Simulation summary

[r2SCAN] monoclinic lithium indium osmium oxide Li₄InOsO₆ (C2, #5): nearest neighbours (Os–O) = 1.97 Å, nearest neighbours (Li–O) = 2.03 Å, nearest neighbours (In–O) = 2.16 Å
[r²SCAN+rVV10] triclinic C₁₀H₈FeN₄O₂ (P1̄, #2): hole mass (at 10° from a) = 19 m_e
[rVV10] Mo3Re2S7Te3 (Cm), sheet, 1 layer (remark: doubtful: the gap is so narrow that the bands may be crossed or inverted): theoretical band gap = 0.12 eV
[r²SCAN+rVV10] hexagonal indium tungsten telluride InW₃Te₃ (P6₃/m, #176): interband ε2 (0.5 eV) = 0.18, interband ε2 (0.75 eV) = 1.6, interband ε2 (1 eV) = 2.6, interband ε2 (1.25 eV) = 4.9, interband ε2 (1.5 eV) = 4.9, interband ε2 (2 eV) = 15